1. NbCu3 [Pm-3m], lattice parameters set to NbZn3 values: GGA-PBEsol average nearest-neighbor distance 2.744 angstrom, mean Cu-site bond distance (CN = 12) 2.744 angstrom
2. TiRh6Ir3 [C2/m]: PBEsol, at 300 K with vibrations atomic volume at 300 K with phonon contributions (PBEsol) 13.86 Å³ per atom
3. AgHF2 (silver bifluoride) [R-3m]: PET-OMAD-S (machine-learned potential) elastic stiffness constant C44 4.14 GPa, isotropic Poisson ratio (VRH) 0.462, longitudinal sound speed in the polycrystalline material 3.499 km s⁻¹, polycrystalline shear wave velocity 0.930 km s⁻¹, Debye temperature from elastic constants 131.7 K
4. CsSmSe2 [R-3m]: r²SCAN (remark: 4f moments left out) net magnetic moment μ 0.0 μ_B/atom
5. antifluorite lithium telluride [Fm-3m], P = 3 GPa: GGA-PBEsol unit-cell parameter a 6.253 angstrom, calculated density 3.844 g/cm³, average nearest-neighbor distance 2.708 angstrom, minimum first-shell distance around Li 2.708 angstrom, largest Li–ligand distance in the first coordination shell 2.708 angstrom, volumetric strain -8.785 %; vs experiment: Li2Te (cF12, Fm-3m) at ambient pressure: a = 6.51 Å; Li2Te (fluorite, Fm-3m) at ambient pressure: density 3.39 g/cm³ (X-ray)
6. TiMnCo2Sb2 [I-42d]: GGA-PBE net magnetic moment μ 0.5 μ_B/atom
7. Li2BaCu [P-6m2]: r²SCAN calculated density 2.98 g/cm³, E_hull (compound itself excluded from the hull) -3 meV/atom, energy of cohesion 2.29 eV/atom, total DOS at the Fermi energy 0.44 per eV per atom
8. DyPdSi [Pnma]: r²SCAN (remark: 4f levels left out) calculated band gap E_g 0.0 eV